DFT results

Al3B3N4P2 (space group Amm2) by PBE+D3(BJ) -> unit cell volume 310.9 Å³, number of formula units Z 2
GaB2NAs2 (space group P3m1) by DFT-PBEsol -> unit cell volume (6 atoms) 78.33 Å³